When O-site F in Bi12SnO20 (bismuth tin oxide) in I23 is calculated with the study of a defect in HSE06 (with r2SCAN's lattice and size correction), the HSE06 defect acceptor level above the VBM is 2.70 eV, the ionisation energy of the defect's deepest level with respect to the nearer band edge (HSE06) is 0.92 eV and the dopant donor level below the CBM (HSE06) is 0.92 eV.

When an O vacancy in MgPtAu4Sc2O8 in C2/m is calculated with the study of a defect in HSE06 (with r2SCAN's lattice and size correction), the HSE06 defect acceptor level above the VBM is 1.11 eV and the depth of the deepest O vacancy level from the nearest band edge (HSE06) is 0.81 eV.